We ran PBEsol + SOC on hexagonal Au2Nb in P6/mmm and found that its electrical resistivity along the a axis at 300 K is 26 μΩ·cm and its c-axis resistivity at 300 K is 7.1 μΩ·cm.

We ran PBEsol + SOC on orthorhombic Pt2PdSr2 in Immm and found that its electrical resistivity along the a axis at 300 K is 16 μΩ·cm, its ρ (I ∥ b) at 300 K is 20 μΩ·cm and its c-axis resistivity at 300 K is 32 μΩ·cm.

When tetragonal Ta2La3N6 in I4/mmm is calculated with DFT-r2SCAN, the electrical resistivity along the a axis at 300 K is 34 μΩ·cm and the c-axis resistivity at 300 K is 3800 μΩ·cm.

We ran PBEsol + SOC on hexagonal In3IrRhZr3 in P-6 and found that its electrical resistivity along the a axis at 300 K is 69 μΩ·cm and its c-axis resistivity at 300 K is 20 μΩ·cm.

We ran DFT-r2SCAN on BaPdGe3 in I4mm and found that its electrical resistivity along the a axis at 300 K is 19 μΩ·cm and its c-axis resistivity at 300 K is 35 μΩ·cm.

We ran DFT-r2SCAN on hexagonal MoHfP in P-62m and found that its electrical resistivity along the a axis at 300 K is 66 μΩ·cm and its c-axis resistivity at 300 K is 27 μΩ·cm.

When orthorhombic In8Mg3La3 in Immm is calculated with DFT-r2SCAN, the electrical resistivity along the a axis at 300 K is 45 μΩ·cm, the ρ (I ∥ b) at 300 K is 37 μΩ·cm and the c-axis resistivity at 300 K is 68 μΩ·cm.

We ran DFT-r2SCAN on rhombohedral dimolybdenum carbide in R-3m and found that its electrical resistivity along the a axis at 300 K is 13 μΩ·cm and its c-axis resistivity at 300 K is 19 μΩ·cm. In experiments on Mo2C (hexagonal, P63/mmc), the resistivity is 71 μΩ cm and the resistivity is 41 μΩ cm (single crystal, along c, approximate, annealed at 2200 C for 4 h).

We ran DFT-r2SCAN on orthorhombic GaNiNd in Pnma and found that its electrical resistivity along the a axis at 300 K is 84 μΩ·cm, its ρ (I ∥ b) at 300 K is 82 μΩ·cm and its c-axis resistivity at 300 K is 83 μΩ·cm.

When tetragonal IrYSi3 in I4mm is calculated with PBEsol + SOC, the electrical resistivity along the a axis at 300 K is 28 μΩ·cm and the c-axis resistivity at 300 K is 26 μΩ·cm.

When orthorhombic Al5Ni2La in Immm is calculated with DFT-r2SCAN, the electrical resistivity along the a axis at 300 K is 9.2 μΩ·cm, the ρ (I ∥ b) at 300 K is 14 μΩ·cm and the c-axis resistivity at 300 K is 12 μΩ·cm.

When Ba4PtGa3 in Pmm2 is calculated with PBEsol + SOC, the electrical resistivity along the a axis at 300 K is 120 μΩ·cm, the ρ (I ∥ b) at 300 K is 220 μΩ·cm and the c-axis resistivity at 300 K is 390 μΩ·cm.